## Cd4Te3S in Pmm2
NEVPT2 results
Co²⁺ ⁴A_2 → ⁴T_1(F) transition energy: 0.61 eV
E(⁴T_1(P)) of Co²⁺: 2.21 eV